Computed values

When Y<sub>4</sub>As<sub>2</sub>PTe in P2/m, monoclinic is calculated with r2SCAN+rVV10, the formation energy from the elements is -1.8 eV per atom.

We ran r2SCAN+U+rVV10 on NaTl<sub>2</sub>MnCl<sub>5</sub> in Cmc2<sub>1</sub>, orthorhombic and found that its shortest Mn–Cl bond length is 2.53 Å, its shortest Na–Cl bond length is 2.58 Å and its shortest Tl–Cl bond length is 3.05 Å.